First-principles data

[r2SCAN+rVV10] tetragonal TiSb2 (112) on a tetragonal TiAl (101) substrate, lattice match 3: work of separation = 2.53 J/m², shortest distance across = 2.70 Å, contact potential = 0.140 eV
[r²SCAN] RuNi2YB (space group P4/mmm, tetragonal): mean Bader charge (Y) = 1.66 e, mean Bader charge (Ni) = -0.29 e, mean Bader charge (Ru) = -0.65 e, mean Bader charge (B) = -0.43 e
[r²SCAN] Zr2CP (space group P6_3/mmc, hexagonal): bulk modulus = 180 GPa
[r²SCAN] Sc3As2S (space group P-3m1, trigonal), biaxially strained by +3.6% in the (0001) plane: lattice constant a = 3.953 Å, lattice constant c = 9.094 Å, density = 4.275 g/cm³, mean distance to the nearest neighbour = 2.728 Å, shortest distance from S to its first shell of neighbours = 2.742 Å, longest distance from S to its first shell of neighbours = 2.742 Å
[r2SCAN+rVV10] C30H14F10 (space group P-1): nearest neighbours (C–H) = 1.08 Å, nearest neighbours (C–F) = 1.32 Å, nearest neighbours (C–C) = 1.35 Å
[r²SCAN] La2ZrFe9 (space group R-3m): magnetisation = 1.23 T, spin polarisation at Fermi level = -46 %
[r2SCAN+U shifted to the HSE06 gap] FeTlCs2F6 (space group Fm-3m, cubic): refractive index at long wavelengths = 1.65, electronic permittivity = 2.71, refractive index at 589 nm = 1.67, Abbe number = 34, onset of direct absorption at 1 per μm = 4.83 eV, calculated onset above band gap = 0.89 eV
[r2SCAN+U+rVV10] WCoTeO6 (space group P2_12_12, orthorhombic): bulk modulus = 76 GPa
[PBEsol] Ag5NaPo2F2 (space group I4/mmm, tetragonal): calculated band gap = 0.00 eV
[the study of a defect (r2SCAN, against HSE06's band edges)] Ta3YN6 (space group P2_1/m, monoclinic), interstitial Se atom: defect's formation energy in mid-gap, under the growth that favours it = 5.10 eV, interstitial's formation energy in mid-gap, from its element = 4.22 eV
[r2SCAN+rVV10] Ra2NH (space group P-3m1): distance to the next valence band = 0.20 eV
[HSE06] Ga2GeO5 (space group I4_1/amd, tetragonal), temperature: 300: lattice thermal conductivity in its best direction at 300 K by the Boltzmann equation in HSE06 = 4.95 W/(m K), mean lattice thermal conductivity with one isotope of each element at 300 K by the Boltzmann equation in HSE06 = 4.01 W/(m K), share of the heat-carrying phonons' scattering that is by four-phonon collisions at 300 K by the Boltzmann equation in HSE06 = 18.3 %, free path beyond which half of the heat is carried at 300 K by the Boltzmann equation in HSE06 = 6.0 nm, lattice thermal conductivity along a at 300 K by the Boltzmann equation in HSE06 = 4.95 W/(m K), lattice thermal conductivity along b at 300 K by the Boltzmann equation in HSE06 = 4.95 W/(m K)
[r2SCAN+U shifted to the HSE06 gap] TiSrLiF6 (space group Cc, monoclinic): onset of direct absorption at 1 per μm = 8.10 eV, calculated onset above band gap = 4.70 eV, onset of direct absorption at 10 per μm = 8.33 eV, direct absorption at 589 nm = 0.00 per μm, efficiency of an ideal solar cell 0.5 μm thick by direct absorption = 0.1 %
[PET-OMAD-S (machine-learned potential)] chalcopyrite AgInS2 (space group I-42d), +2.25% biaxial strain in the (001) plane, other dimensions held: energy relative to the unstrained cell = 9.089 meV/atom, mean in-plane stress, positive in tension = 2.558 GPa
[r2SCAN+rVV10] vacancy-ordered double perovskite cesium titanium bromide: electron density of states mass = 6.9 m_e, effective density of conduction states at 300 K = 4.6e+20 per cm³, distance to the next conduction band = 0.00 eV, hole mass = 1.7 m_e, hole density of states mass = 6.2 m_e, effective density of valence states at 300 K = 3.9e+20 per cm³
[r2SCAN+U] marsturite (NaCaMn3Si5O15H): elastic constant (C24) = 1.3 GPa, elastic constant (C25) = -1.7 GPa, elastic constant (C26) = -1.8 GPa, elastic constant (C34) = 16.5 GPa, elastic constant (C35) = 6.0 GPa, elastic constant (C36) = 0.0 GPa
[r²SCAN] HgMgO2 (space group R-3m, rhombohedral), (11-20) facet, outermost layer HgMgO2, subsurface HgMgO2: tensile surface stress averaged over directions = 0.3 N/m
[DD-RSH-CAM] struvite (NH4MgPO4·6H2O), O vacancy (remark: further charges may be stable): transition level above valence band (+2/0) = 4.89 eV, transition level below conduction band (+2/0) = 4.98 eV
[r2SCAN+rVV10] C8H10N4O4 (space group P-1, triclinic): electron mass (at 23° from [011]) = 2.4 m_e, electron mass (at 12° from b) = 8.0 m_e, electron mass (at 11° from the normal to the bc plane) = 21 m_e
[r²SCAN] monoclinic hafnium oxide, substitutional La impurity at the Hf site next to a substitutional La impurity at the Hf site (remark: the host may rearrange around La_Hf–La_Hf(+1); a lower state of La_Hf–La_Hf(+1) may be missing; the host may rearrange around La_Hf–La_Hf(0)): transition level above valence band (+1/0) = -0.42 eV
[r²SCAN] In3Ag2IrY3 (space group P-62m, hexagonal): elastic constant (C11) = 136 GPa, elastic constant (C12) = 64.2 GPa, elastic constant (C13) = 71.5 GPa, elastic constant (C33) = 97.5 GPa, elastic constant (C44) = 45.8 GPa
[HSE06] NbSeSCl2 (space group P-1, triclinic): calculated least direct gap = 2.42 eV, calculated band gap with spin-orbit coupling = 2.27 eV
[r²SCAN] Sn4AlMg3Ba2 (space group P-4m2, tetragonal), 119Sn Mössbauer spectrum: mean isomer shift against CaSnO3 or SnO2 = 2.02 mm/s
[r²SCAN] Si3Ge2Sn (space group I-4m2, tetragonal), pressurized to 3 GPa: lattice constant a = 3.969 Å, lattice constant c = 16.96 Å, density = 4.328 g/cm³, mean distance to the nearest neighbour = 2.408 Å, shortest distance from Ge to its first shell of neighbours = 2.389 Å, longest distance from Ge to its first shell of neighbours = 2.560 Å